Ba2TiS4 [P21/m], Cr on Ti's site, in the growth that favours it most / r2SCAN+rVV10 with HSE06 band edges / formation energy at the VBM for charge state +2 -0.83 eV / formation energy at the VBM for charge state +1 -0.52 eV / formation energy at the VBM for charge state 0 0.33 eV / formation energy at the VBM for charge state -1 2.65 eV / formation energy at the VBM for charge state -2 5.77 eV
Sc₆CoSn₂ [P6̄2m] / DFT-r2SCAN / nearest-neighbour bond length d(Sc–Co) 2.60 angstrom / nearest-neighbour bond length d(Sc–Sn) 3.05 angstrom
KTbGeS₄ [P2₁] / DFT-HSE06 (remark: 4f levels left out) / theoretical direct band gap 3.54 eV / theoretical fundamental gap including spin–orbit effects 3.48 eV
tetragonal AgLaOS(001)/orthorhombic AlTaO₄(010) junction / r2SCAN+rVV10 / shortest interatomic distance across the interface 2.26 angstrom
Sc₄NiRh₂Pd [R3̄m] / DFT-r2SCAN / electronic DOS at the Fermi energy 0.56 per eV per atom
Sc₅Se₆ [C2/m] / DFT-r2SCAN / clean-limit London penetration depth (r2SCAN, with any spin-orbit correction) 59 nm / coherence length ξ of the defect-free superconductor from r2SCAN, with any correction for spin-orbit interaction 2075 nm / λep⟨(ħω)²⟩ in r²SCAN, including any correction for spin–orbit coupling 168 meV² / logarithmic average phonon frequency ω_log 18.8 meV
Pt3Zn7 [C2/m] / DFT-r2SCAN / number of electrons in occupied 5d states per Pt atom 9.4 / occupied Pt 5d band center relative to the Fermi level -3.64 eV / number of electrons in occupied 3d states per Zn atom 10 / occupied Zn 3d band center relative to the Fermi level -7.80 eV
Fe2Ni7 [P-62m], -2.4% biaxial strain in the (10-10) plane / DFT-PBEsol / average volume per atom 10.3 Å³/atom
Pb3Zr2TiO9 [P3m1] / r2SCAN shifted to the HSE06 gap / absorption threshold for vertical transitions at α = 1 μm⁻¹ 4.02 eV / theoretical absorption onset relative to the band gap 0.01 eV / absorption threshold for vertical transitions at α = 10 μm⁻¹ 4.48 eV / direct absorption coefficient at 589 nm 0.00 per μm / photovoltaic efficiency limit of a 0.5 μm film from direct optical transitions 0.0 %
MnFe₂F₈ [I4̄2m] / r2SCAN+U and HSE06 / low-frequency dielectric constant 17.4
cubic gallium(III) antimonide, at 3 GPa / DFT-HSE06 / average volume per atom 27.5 Å³/atom
La₃YFe₄O₁₂ [Pm], at 300 K / r2SCAN+U / phonon frequency below which 50% of the heat is carried 55 cm⁻¹ / phonon frequency below which 90% of the heat is carried 193 cm⁻¹
ScTa4B6 [Cmmm] / DFT-r2SCAN / reflectance (λ = 450 nm) 44 % / reflectance (λ = 550 nm) 49 % / reflectance (λ = 633 nm) 50 % / reflectance (λ = 650 nm) 51 %
ZrIr4Zn2Ge [P4/mmm] / DFT-r2SCAN / number of electrons in occupied 4d states per Zr atom 3.1 / occupied Zr 4d band center relative to the Fermi level -3.53 eV / number of electrons in occupied 5d states per Ir atom 8.2 / occupied Ir 5d band center relative to the Fermi level -3.16 eV / number of electrons in occupied 3d states per Zn atom 9.9 / occupied Zn 3d band center relative to the Fermi level -7.60 eV
La2SnO2Se3 [Pnma] / DFT-r2SCAN / oxygen electric field gradient (Vzz) 0.30 ×10²¹ V/m² / EFG asymmetry parameter η at the O site 0.26 / O quadrupolar coupling constant CQ (absolute value) 0.185 MHz / highest O NQR frequency 0.055 MHz
alpha-Al2O3 [R-3c], Re on Al's site / r2SCAN with HSE06 band edges / number of unpaired electrons (q = -2) 0.00